First-principles data

| formula | symmetry | functional | result |
|---|---|---|---|
| Pd2CuZn5 | I4/mmm | r2SCAN meta-GGA | mean Bader charge on palladium atoms -0.55 e; mean Bader charge on copper atoms -0.16 e; mean Bader charge on zinc atoms 0.25 e |
| Ca2NbN3 | Cmc21, orthorhombic | r2SCAN meta-GGA | mean Bader charge on calcium atoms 1.48 e; mean Bader charge on niobium atoms 2.29 e; mean Bader charge on nitrogen atoms -1.75 e |
| Ba2Ga2Sn3 | C2/m, monoclinic | r2SCAN meta-GGA | mean Bader charge on barium atoms 1.23 e; mean Bader charge on gallium atoms -0.35 e; mean Bader charge on tin atoms -0.59 e |
| NiPd9Pt2 | P4/mmm, tetragonal | r2SCAN meta-GGA | mean Bader charge on nickel atoms 0.38 e; mean Bader charge on palladium atoms 0.01 e; mean Bader charge on platinum atoms -0.23 e |
| CaSc3(BO3)4 | R32, rhombohedral | r2SCAN meta-GGA | mean Bader charge on calcium atoms 1.68 e; mean Bader charge on scandium atoms 2.18 e; mean Bader charge on boron atoms 2.43 e; mean Bader charge on oxygen atoms -1.49 e |
| Ni2Pt3Ag | P-3m1, trigonal | r2SCAN meta-GGA | mean Bader charge on nickel atoms 0.44 e; mean Bader charge on platinum atoms -0.35 e; mean Bader charge on silver atoms 0.16 e |
| Co2Pt | Cmcm, orthorhombic | r2SCAN meta-GGA | mean Bader charge on cobalt atoms 0.35 e; mean Bader charge on platinum atoms -0.70 e |
| Cu2PuS3 | P21/m, monoclinic | r2SCAN+rVV10 | mean Bader charge on copper atoms 0.54 e; mean Bader charge on plutonium atoms 1.82 e; mean Bader charge on sulfur atoms -0.97 e |
| La3Mg2Sb3O14 | R-3m, rhombohedral | r2SCAN meta-GGA | mean Bader charge on lanthanum atoms 2.18 e; mean Bader charge on magnesium atoms 1.78 e; mean Bader charge on antimony atoms 3.08 e; mean Bader charge on oxygen atoms -1.38 e |
| Mg2Ag5Al3 | C2/m, monoclinic | r2SCAN meta-GGA | mean Bader charge on magnesium atoms 1.57 e; mean Bader charge on silver atoms -1.03 e; mean Bader charge on aluminum atoms 0.68 e |
| Ba6Rh2P | C2/m | r2SCAN+rVV10 | mean Bader charge on barium atoms 0.99 e; mean Bader charge on rhodium atoms -2.00 e; mean Bader charge on phosphorus atoms -1.94 e |
| Ba2InGa2As4 | C2/m, monoclinic | r2SCAN+rVV10 | mean Bader charge on barium atoms 1.32 e; mean Bader charge on indium atoms 0.77 e; mean Bader charge on gallium atoms 0.59 e; mean Bader charge on arsenic atoms -1.15 e |
| MnCo2Al4 | R-3m, rhombohedral | r2SCAN meta-GGA | mean Bader charge on manganese atoms -0.12 e; mean Bader charge on cobalt atoms -3.15 e; mean Bader charge on aluminum atoms 1.60 e |
| Ti4NbRu5 | P4/mmm, tetragonal | r2SCAN meta-GGA | mean Bader charge on titanium atoms 1.45 e; mean Bader charge on niobium atoms 1.13 e; mean Bader charge on ruthenium atoms -1.39 e |
| KAs2Se4 | P-1, triclinic | r2SCAN+rVV10 | mean Bader charge on potassium atoms 0.82 e; mean Bader charge on arsenic atoms 0.58 e; mean Bader charge on selenium atoms -0.50 e |
| TaNbNiP | P21/m, monoclinic | r2SCAN meta-GGA | mean Bader charge on tantalum atoms 1.18 e; mean Bader charge on niobium atoms 1.12 e; mean Bader charge on nickel atoms -0.94 e; mean Bader charge on phosphorus atoms -1.36 e |
| beta-NiUO4 | - | r2SCAN+U | mean Bader charge on nickel atoms 1.41 e; mean Bader charge on uranium atoms 3.03 e; mean Bader charge on oxygen atoms -1.11 e |
| LaSc5 | R32, rhombohedral | r2SCAN meta-GGA | mean Bader charge on lanthanum atoms -1.21 e |
| MnPt5 | P4/mmm | r2SCAN meta-GGA | mean Bader charge on manganese atoms 0.98 e; mean Bader charge on platinum atoms -0.20 e |
| CsAuF6 | R-3, rhombohedral | r2SCAN meta-GGA | mean Bader charge on cesium atoms 0.97 e; mean Bader charge on gold atoms 2.21 e; mean Bader charge on fluorine atoms -0.53 e |
| Ho2Fe3Si5 | P4/mnc, tetragonal | r2SCAN meta-GGA | mean Bader charge on holmium atoms 1.52 e; mean Bader charge on iron atoms -0.41 e; mean Bader charge on silicon atoms -0.36 e |
| C16H6N4O4 | P21, monoclinic | r2SCAN+rVV10 | mean Bader charge on carbon atoms 0.17 e; mean Bader charge on hydrogen atoms 0.15 e; mean Bader charge on oxygen atoms -0.47 e; mean Bader charge on nitrogen atoms -0.41 e |
| RbNbV2O8 | Pnma, orthorhombic | r2SCAN meta-GGA | mean Bader charge on rubidium atoms 0.91 e; mean Bader charge on niobium atoms 2.96 e; mean Bader charge on vanadium atoms 2.28 e; mean Bader charge on oxygen atoms -1.05 e |
| Sc4Ru7Ge6 | Im-3m, cubic | r2SCAN meta-GGA | mean Bader charge on scandium atoms 1.62 e; mean Bader charge on ruthenium atoms -0.64 e; mean Bader charge on germanium atoms -0.34 e |
| Sc5Ir2 | C2/c, monoclinic | r2SCAN meta-GGA | mean Bader charge on scandium atoms 1.32 e; mean Bader charge on iridium atoms -3.30 e |
| Sr2PdCuAs4 | Amm2, orthorhombic | r2SCAN meta-GGA | mean Bader charge on strontium atoms 1.44 e; mean Bader charge on palladium atoms -0.39 e; mean Bader charge on copper atoms 0.06 e; mean Bader charge on arsenic atoms -0.64 e |
| Ba2Pd4AuGe3 | P-4m2, tetragonal | r2SCAN meta-GGA | mean Bader charge on barium atoms 1.30 e; mean Bader charge on palladium atoms -0.53 e; mean Bader charge on gold atoms -0.52 e; mean Bader charge on germanium atoms 0.01 e |
| ZrAl | P4/mmm | r2SCAN meta-GGA | mean Bader charge on zirconium atoms 0.77 e; mean Bader charge on aluminum atoms -0.77 e |
| Hf2NiPd3Al2 | P3m1 | r2SCAN meta-GGA | mean Bader charge on hafnium atoms 1.79 e; mean Bader charge on nickel atoms -1.42 e; mean Bader charge on palladium atoms -1.81 e; mean Bader charge on aluminum atoms 1.63 e |
| LaMgPt2Zn2 | P-3m1 | r2SCAN meta-GGA | mean Bader charge on lanthanum atoms 1.65 e; mean Bader charge on magnesium atoms 1.60 e; mean Bader charge on platinum atoms -1.70 e; mean Bader charge on zinc atoms 0.08 e |
| CdMnGeCl6 | P42nm, tetragonal | r2SCAN+U+rVV10 | mean Bader charge on cadmium atoms 1.24 e; mean Bader charge on manganese atoms 1.47 e; mean Bader charge on germanium atoms 1.22 e; mean Bader charge on chlorine atoms -0.66 e |
| Ba3Fe2RuO9 | P63mc, hexagonal | r2SCAN+U | mean Bader charge on barium atoms 1.61 e; mean Bader charge on iron atoms 1.88 e; mean Bader charge on ruthenium atoms 2.15 e; mean Bader charge on oxygen atoms -1.19 e |